First-principles data

DFT (r2SCAN) run on Hf6W3Pd2Au (Cmmm) finished: unit-cell volume = 441.1 Å³, number of formula units Z = 2